tetragonal SrAcVO4 in I4mm, No. 107; r2SCAN+U; unit-cell volume: 197.4 Å³; number of formula units Z: 2; volume per atom: 14.10 Å³
trigonal strontium digermanide; r2SCAN; conventional cell volume (Z = 1): 76.07 Å³
orthorhombic Ca3UN4 in Cmmm, No. 65; r2SCAN+rVV10; unit cell volume: 234.4 Å³; number of formula units Z: 2; volume per atom: 14.65 Å³
trigonal Ti2CN4 in P-3m1, No. 164; vdW-DF; cell volume: 77.25 Å³; number of formula units Z: 1
tetragonal Y5Pd2Sb in I4/mcm, No. 140; r2SCAN; cell volume (Z = 4): 823.4 Å³
monoclinic Pb6S3Se2Te in P2/m, No. 10; PET-OMat-S (machine-learned potential); volume of the conventional unit cell: 354.3 Å³; number of formula units Z: 1
monoclinic RbTaP2O8 in C2/m, No. 12; SCAN; unit-cell volume: 375.5 Å³; number of formula units Z: 2
hexagonal In2GaBTe6 in P-6m2, No. 187; PBEsol; unit cell volume: 292.4 Å³; number of atoms in the cell: 10
tetragonal Heusler Rh2CoSb; r2SCAN; volume of the unit cell: 116.5 Å³; number of formula units Z: 2; volume per atom: 14.56 Å³
monoclinic hafnium triselenide in P21/m, No. 11; r2SCAN; unit cell volume: 196.6 Å³; number of formula units Z: 2; volume per atom: 24.58 Å³
SrRu2Ge2 in I4/mmm; PET-OMat-S (machine-learned potential); unit-cell volume (10 atoms): 197.7 Å³; volume per atom: 19.77 Å³
orthorhombic WSiC2 in Pmn21, No. 31; MACE-MPA-0 (machine-learned potential); unit cell volume (8 atoms): 91.91 Å³; volume per atom: 11.49 Å³